First-principles data

[r2SCAN] B2Fe5GeHf2 (P4/mbm, #127): Vzz at the Hf nucleus = 15.0 ×10²¹ V/m², EFG asymmetry parameter η at the Hf site = 0.63, magnitude of the Hf quadrupole coupling constant = 1226 MHz, highest ν_NQR(Hf) = 252 MHz, Vzz at the Ge nucleus = 4.52 ×10²¹ V/m², EFG asymmetry parameter η at the Ge site = 0.84
[r2SCAN] Ni8Si (I4/mmm): Vzz at the Si nucleus = 0.05 ×10²¹ V/m², EFG asymmetry parameter η at the Si site = 0.00
[r²SCAN+rVV10] lithium uranium tin selenide Li2USn3Se6 (C2/m, #12): Vzz at the Li nucleus = -0.021 ×10²¹ V/m², EFG asymmetry parameter η at the Li site = 0.14, magnitude of the Li quadrupole coupling constant = 0.021 MHz, highest ν_NQR(Li) = 0.010 MHz
[r2SCAN] Cu3Al (Pm-3n): Vzz at the Cu nucleus = -5.62 ×10²¹ V/m², EFG asymmetry parameter η at the Cu site = 0.00, magnitude of the Cu quadrupole coupling constant = 29.9 MHz, highest ν_NQR(Cu) = 14.9 MHz, Vzz at the Al nucleus = 0.00 ×10²¹ V/m²
[r2SCAN] Sc-Zr compound ScZr2 (C2/m, #12): Vzz at the Sc nucleus = 2.42 ×10²¹ V/m², EFG asymmetry parameter η at the Sc site = 0.74, magnitude of the Sc quadrupole coupling constant = 12.9 MHz, highest ν_NQR(Sc) = 2.60 MHz
[r²SCAN+rVV10] In-Sn-Bi compound InSn2Bi (I4/mmm, #139): Vzz at the In nucleus = 1.58 ×10²¹ V/m², EFG asymmetry parameter η at the In site = 0.05, magnitude of the In quadrupole coupling constant = 29.4 MHz, highest ν_NQR(In) = 4.90 MHz, Vzz at the Sn nucleus = 5.93 ×10²¹ V/m², EFG asymmetry parameter η at the Sn site = 0.54
[r²SCAN+rVV10] Y6SbTe5 (C2/m): Vzz at the Sb nucleus = 0.55 ×10²¹ V/m², EFG asymmetry parameter η at the Sb site = 0.63, magnitude of the Sb quadrupole coupling constant = 7.26 MHz, highest ν_NQR(Sb) = 2.04 MHz
[r2SCAN] Ba-Rh-Ag compound Ba2RhAg2 (C2/m, #12): Vzz at the Rh nucleus = -5.44 ×10²¹ V/m², EFG asymmetry parameter η at the Rh site = 0.83
[r²SCAN+U+rVV10] thallium copper manganese chloride TlCuMnCl6 (C2, #5): Vzz at the Mn nucleus = -1.60 ×10²¹ V/m², EFG asymmetry parameter η at the Mn site = 0.23, magnitude of the Mn quadrupole coupling constant = 12.8 MHz, highest ν_NQR(Mn) = 3.79 MHz
[r²SCAN+U+rVV10] potassium lead manganese chloride KPbMnCl6 (C2/c, #15): Vzz at the Mn nucleus = -3.66 ×10²¹ V/m², EFG asymmetry parameter η at the Mn site = 0.06, magnitude of the Mn quadrupole coupling constant = 29.2 MHz, highest ν_NQR(Mn) = 8.75 MHz
[r2SCAN] Y4GaAl (C2/c): Vzz at the Ga nucleus = 8.81 ×10²¹ V/m², magnitude of the Ga quadrupole coupling constant = 36.4 MHz, highest ν_NQR(Ga) = 18.2 MHz
[r2SCAN] Sc-Rh-Au compound ScRhAu2 (P4/mmm, #123): Vzz at the Sc nucleus = 1.09 ×10²¹ V/m², EFG asymmetry parameter η at the Sc site = 0.00, magnitude of the Sc quadrupole coupling constant = 5.79 MHz, highest ν_NQR(Sc) = 1.24 MHz, Vzz at the Rh nucleus = -6.73 ×10²¹ V/m², EFG asymmetry parameter η at the Rh site = 0.00
[r2SCAN] O6OsRbTe (P312, #149): Vzz at the Rb nucleus = -6.72 ×10²¹ V/m², EFG asymmetry parameter η at the Rb site = 0.01, magnitude of the Rb quadrupole coupling constant = 21.7 MHz, highest ν_NQR(Rb) = 10.9 MHz, Vzz at the Te nucleus = 5.92 ×10²¹ V/m², EFG asymmetry parameter η at the Te site = 0.25
[r²SCAN+rVV10] Cs5IS2 (I4/mcm, #140): Vzz at the S nucleus = 1.79 ×10²¹ V/m², EFG asymmetry parameter η at the S site = 0.72, magnitude of the S quadrupole coupling constant = 3.00 MHz, highest ν_NQR(S) = 1.62 MHz, Vzz at the I nucleus = -4.55 ×10²¹ V/m², EFG asymmetry parameter η at the I site = 0.00
[r²SCAN+U] Ce4ThO9 (I-4): Vzz at the Th nucleus = -7.57 ×10²¹ V/m², EFG asymmetry parameter η at the Th site = 0.00, magnitude of the Th quadrupole coupling constant = 569 MHz, highest ν_NQR(Th) = 171 MHz
[r2SCAN] Sc-Zr-Zn compound Sc3ZrZn2 (P4/mmm, #123): Vzz at the Zr nucleus = 0.67 ×10²¹ V/m², EFG asymmetry parameter η at the Zr site = 0.00, magnitude of the Zr quadrupole coupling constant = 2.83 MHz, highest ν_NQR(Zr) = 0.850 MHz, Vzz at the Zn nucleus = -0.86 ×10²¹ V/m², EFG asymmetry parameter η at the Zn site = 0.00